First-principles data

With MACE-MPA-0 (machine-learned potential), we obtain for ScInN2 (space group P3m1) a cell volume V (4 atoms) of 60.93 Å³.

With PBEsol, we obtain for cubic BaTiO3 (space group Pm-3m) a cell volume V (5 atoms) of 63.25 Å³ and a volume per atom of 12.65 Å³.

With vdW-DF3-opt2, we obtain for CaCs2I4 (space group I4/mmm) a cell volume V of 685.2 Å³, a number of formula units Z of 2 and a volume per atom of 48.94 Å³.

Calculations on AlYF6 (space group Fm-3m) with LDA yield a cell volume V of 485.4 Å³, a number of atoms in the cell of 32 and a volume per atom of 15.17 Å³.

Calculations on VTiGe (space group P4/nmm) with r2SCAN+D3(BJ) yield a cell volume V of 88.11 Å³ and a number of atoms in the cell of 6.

Calculations on MoGaN2 (space group P3m1) with OFR2 yield a cell volume V of 46.26 Å³ and a number of formula units Z of 1.

Calculations on Ga2Al2GeO8 (space group C2/m) with MACE-MPA-0 (machine-learned potential) yield a cell volume V of 276.0 Å³ and a number of formula units Z of 2.

Calculations on AgRh2Zr (space group P4/mmm) with TM yield a cell volume V of 63.34 Å³ and a number of atoms in the cell of 4.

With PBEsol, we obtain for Si3Sn (space group Cm) a cell volume V of 155.9 Å³, a number of formula units Z of 2 and a volume per atom of 19.49 Å³.

Calculations on C5RuSe5 (space group C2/c) with rVV10 yield a cell volume V of 1092 Å³ and a number of formula units Z of 4.

With rVV10, we obtain for 2H-tungsten disulfide a cell volume V (Z = 2) of 111.7 Å³.

With PBEsol, we obtain for TaNbVN3 (space group P-6) a cell volume V (Z = 1) of 62.87 Å³.

With SCAN+rVV10, we obtain for Ag3Sc3TeSe5 (space group P31m) a cell volume V of 266.9 Å³ and a number of atoms in the cell of 12.

Calculations on LiNbO3-type lithium tantalate with PBEsol yield a cell volume V (hexagonal axes) of 315.8 Å³ and a number of formula units Z of 6.

With r2SCAN+U, we obtain for MnTiIrO6 (space group P21/c) a cell volume V (72 atoms) of 728.6 Å³.

With r2SCAN+rVV10, we obtain for C13H17NO3SSe2 (space group P-1) a cell volume V (Z = 2) of 722.2 Å³ and a volume per atom of 9.760 Å³.